DFT results

| Compound | Symmetry | Method | Result |
|---|---|---|---|
| Ca3ScPd12Ge2 | P21/m | r2SCAN | unit cell volume (36 atoms) 630.7 Å³ |
| sodium sulfite | P3̄ | r2SCAN | unit cell volume 155.6 Å³; number of formula units Z 2 |
| LaNi₁₂B₆ | R3̄m | PBE | unit cell volume (hexagonal axes, 57 atoms) 591.1 Å³ |
| orthorhombic MnAl₆ | - | PBEsol | unit cell volume (28 atoms) 422.3 Å³; volume per atom 15.08 Å³ |
| Ga | Fm-3m | r2SCAN | unit cell volume 71.96 Å³; number of atoms in the cell 4; volume per atom 17.99 Å³ |
| BaSb | Fm3̄m | r2SCAN | unit cell volume 356.2 Å³; number of formula units Z 4 |
| Hg₄Mg₆S₂TeSe₇ | Pm | r2SCAN | unit cell volume (20 atoms) 547.2 Å³; volume per atom 27.36 Å³ |
| MgZrAu2 | Fm-3m | r2SCAN | unit cell volume 299.5 Å³; number of atoms in the cell 16 |